Computed values

Compound & Symmetry & Theory & Result \\
\hline
Eu$_{2}$GeSe$_{4}$ & P2$_{1}$ & r2SCAN+rVV10 & mean Bader charge on europium atoms 1.49 e; mean Bader charge on germanium atoms 0.97 e; mean Bader charge on selenium atoms -0.99 e \\
intermetallic Sc$_{2}$PdZn$_{16}$ & R3m & r2SCAN & mean Bader charge on scandium atoms 1.54 e; mean Bader charge on palladium atoms -0.75 e; mean Bader charge on zinc atoms -0.15 e \\
lanthanum gadolinium oxide (La$_{15}$GdO$_{24}$) & C2 & r2SCAN & mean Bader charge on lanthanum atoms 2.10 e; mean Bader charge on gadolinium atoms 2.13 e; mean Bader charge on oxygen atoms -1.40 e \\
strontium calcium magnesium oxide (SrCaMg$_{30}$O$_{32}$) & P4/mmm & r2SCAN & mean Bader charge on strontium atoms 1.46 e; mean Bader charge on calcium atoms 1.47 e; mean Bader charge on magnesium atoms 1.74 e; mean Bader charge on oxygen atoms -1.73 e \\
manganese indium tin sulfide (MnInSn$_{2}$S$_{5}$) & P2$_{1}$ & r2SCAN+rVV10 & mean Bader charge on manganese atoms 1.17 e; mean Bader charge on indium atoms 1.44 e; mean Bader charge on tin atoms 1.06 e; mean Bader charge on sulfur atoms -0.95 e \\
copper aluminum silicide (Cu$_{12}$Al$_{3}$Si) & P4/mmm & r2SCAN & mean Bader charge on copper atoms -0.40 e; mean Bader charge on aluminum atoms 1.62 e; mean Bader charge on silicon atoms 0.01 e \\
Rb2Ca2UO6 & C2/m & r2SCAN & mean Bader charge on rubidium atoms 0.85 e; mean Bader charge on calcium atoms 1.57 e; mean Bader charge on uranium atoms 2.90 e; mean Bader charge on oxygen atoms -1.29 e \\
SrPdPtSi2 & I-4m2 & r2SCAN & mean Bader charge on strontium atoms 1.40 e; mean Bader charge on palladium atoms -0.69 e; mean Bader charge on platinum atoms -1.33 e; mean Bader charge on silicon atoms 0.31 e \\
intermetallic La$_{5}$Al$_{2}$Sn$_{5}$ & C2/m & r2SCAN & mean Bader charge on lanthanum atoms 1.35 e; mean Bader charge on aluminum atoms 0.42 e; mean Bader charge on tin atoms -1.52 e \\
yttrium gallium oxide (Y$_{4}$Ga$_{2}$O$_{9}$) & Pbcn & r2SCAN & mean Bader charge on yttrium atoms 2.23 e; mean Bader charge on gallium atoms 1.90 e; mean Bader charge on oxygen atoms -1.41 e \\
AgSbOSe & P4/nmm & r2SCAN & mean Bader charge on silver atoms 0.27 e; mean Bader charge on antimony atoms 1.73 e; mean Bader charge on oxygen atoms -1.27 e; mean Bader charge on selenium atoms -0.74 e \\
C$_{9}$H$_{15}$F$_{6}$N$_{3}$O$_{3}$PRe & P2$_{1}$ & r2SCAN+rVV10 & mean Bader charge on fluorine atoms -0.83 e \\
magnesium technetium oxide (Mg$_{2}$TcO$_{4}$) & Imm2 & r2SCAN & mean Bader charge on magnesium atoms 1.75 e; mean Bader charge on technetium atoms 2.01 e; mean Bader charge on oxygen atoms -1.38 e \\
Mg$_{3}$TiO$_{2}$(BO$_{3}$)$_{2}$ & Pmc2$_{1}$ & r2SCAN & mean Bader charge on magnesium atoms 1.77 e; mean Bader charge on titanium atoms 2.33 e; mean Bader charge on boron atoms 2.42 e; mean Bader charge on oxygen atoms -1.56 e \\
intermetallic Ti$_{2}$Pd$_{4}$Au$_{3}$ & C2/m & r2SCAN & mean Bader charge on titanium atoms 1.60 e; mean Bader charge on palladium atoms -0.38 e; mean Bader charge on gold atoms -0.56 e \\
lanthanum chromium molybdenum oxide (LaCrMoO$_{6}$) & P$\bar{3}$1c & r2SCAN+U & mean Bader charge on lanthanum atoms 2.31 e; mean Bader charge on chromium atoms 1.89 e; mean Bader charge on molybdenum atoms 2.92 e; mean Bader charge on oxygen atoms -1.19 e \\